formula, space group, case, theory, remark, hole eff. mass (directional harmonic avg.) [mₑ]
monoclinic C10H6Ga2F4N4, No. 12, +3% uniaxial strain along [001], HSE06+D3(BJ), doubtful, 2.944
cubic Ne, No. 229, -, r²SCAN+D3(BJ), doubtful: two programs disagree under rVV10, 5.627